hybrid DFT (HSE06) predicts that an aluminum–vacancy defect pair (AlTi–VO) in anatase (TiO₂) (remark: the host may rearrange around Al_Ti(+1)) has a binding energy (positive if they attract) (Fermi level at the host's own trapped hole's level) of 0.17 eV.
DFT-PBEsol predicts that LiSr₂NS [P4/mmm] has a formation energy of -1.17 eV per atom.
r2SCAN and HSE06 predicts that α-Eu₂GeS₄ (remark: signs depend on the cell's orientation) has a piezoelectric stress coefficient (e34) of -0.04 C/m² and a piezoelectric stress coefficient (e36) of -0.01 C/m².
DFT-PBEsol predicts that CdCN2 [R-3m] (+0.75% uniaxial strain along [1-100]) (remark: doubtful) has a lattice thermal conductivity along the c axis at 300 K of 7.382 W/(m K).
r2SCAN+rVV10 shifted to the HSE06 gap gives Ag(NO₃)₂ [P2₁/c] a computed onset above band gap of 0.51 eV, an onset of direct absorption at 10 per μm of 2.56 eV, a direct absorption at 589 nm of 0.00 per μm and an efficiency of an ideal solar cell 0.5 μm thick by direct absorption of 12.5 %.
r2SCAN+rVV10 predicts that SrIn₂O₄(001) [Pnma] on Si(111) [Fd3̄m] has a work of separation of 2.18 J/m², a shortest distance across of 1.71 Å and an interface dipole of -1.50 eV.
DFT-PBEsol gives Ti₃NbRu [R3m] a longitudinal speed of sound in a polycrystal of 5.854 km/s, a transverse speed of sound in a polycrystal of 2.972 km/s and an elastic Debye temperature of 396.6 K.
DFT (r2SCAN) gives RhPt5Zn6 [P2/m] an absorption of a small sphere in water (400 to 700 nm) of 20 μm²/μm³ and an absorption of a small sphere in water (700 to 1350 nm) of 5.5 μm²/μm³.
DFT (r2SCAN) gives Pt₂Ag₃Au₃ [Pmmm] a formation energy of -0.03 eV per atom.
r2SCAN+rVV10 predicts that HfSeS on PtSSe has a binding energy of 14.36 meV/Å², a spacing of 3.385 Å and an interface dipole of 0.04 eV.
TM predicts that Cu4Al2InBS8 [C2] has a mean electron effective mass of 0.23 electron masses.
DFT (r2SCAN) gives HfMnAs2 [P-3m1] a site moments (Mn) of 4.02 μB.
r2SCAN with spin–orbit coupling gives free holes in NbP [I4₁md] (remark: The undoped crystal's own electrons and holes change the coefficient by 10 μV/K or more up to 10²⁰ per cm³ at 300 K, up to 10²⁰ at 600 K and up to 10²¹ at 900 K, and the second set's often at heavier doping and lower temperature too. Those values, of which some even have their sign reversed, hang on the overlap, and on giving electrons and holes the same relaxation time. r2SCAN can close a real gap. HSE06 gives these bands no gap) a Seebeck coefficient at 600 K (doping 1e+18 per cm³) of -13 μV/K, a Seebeck coefficient at 600 K (doping 1e+19 per cm³) of -11 μV/K, a Seebeck coefficient at 600 K (doping 1e+20 per cm³) of 17 μV/K and a Seebeck coefficient at 600 K (doping 1e+21 per cm³) of 64 μV/K.
DFT (r2SCAN) predicts that La₂IrPd₃Ge₄ [P4mm] has an interband ε2 (0.5 eV) of 78, an interband ε2 (0.75 eV) of 60, an interband ε2 (1 eV) of 33, an interband ε2 (1.25 eV) of 24, an interband ε2 (1.5 eV) of 17 and an interband ε2 (2 eV) of 9.3.
PBEsol+D3(BJ) gives Cs₂P₂S₅O [Imm2] a volume of 26.4 Å³ per atom.
PET-OMat-S+D3(BJ) (machine-learned potential) predicts that MgCdZn₄Te₆ [Pmm2] has a bulk modulus of 45 GPa.
DFT (r2SCAN) predicts that CuGa₅S₈ [C2] has a volume of 20.7 Å³ per atom.
DFT (r2SCAN) gives TiTaAlC [P6̄m2] a nearest neighbours (Ti–C) of 2.10 Å, a nearest neighbours (Ta–C) of 2.18 Å, a nearest neighbours (Ta–Al) of 2.85 Å and a nearest neighbours (Ti–Al) of 2.86 Å.
r2SCAN+rVV10 with HSE06 band edges predicts that the Ba₂ZnSb₂(010) [Ibam]/SrGd₂O₄(001) [Pnma] heterojunction (remark: 4f levels left out) has a valence offset (film less substrate) of 3.50 eV and a conduction offset (film less substrate) of -0.97 eV.
r2SCAN+rVV10 gives Sb3AsSe6 [P21/m] (remark: without LO-TO splitting) a highest zone-center phonon frequency of 249 cm⁻¹.
DFT (r2SCAN) gives BiHgF₅ [C2/c] a field gradient Vzz (Bi) of -12.9 ×10²¹ V/m², a quadrupole coupling size (Bi) of 131 MHz and a highest NQR line (Bi) of 21.7 MHz.
LDA (VWN) gives ordered Si₀.₇₅Sn₀.₂₅ [Pm3̄m] (remark: doubtful) a density of states within about 0.2 eV of the Fermi level of 0.403 states/eV per atom.
MS-PBEl gives Mo2TiSi3 [Amm2] a density of states within about 0.2 eV of the Fermi level of 0.144 states/eV per atom.
r2SCAN+rVV10 gives Fm-3m Pt(111) on P63/mmc Na3As(0001) a shortest distance across of 2.40 Å and an interface dipole of 3.90 eV.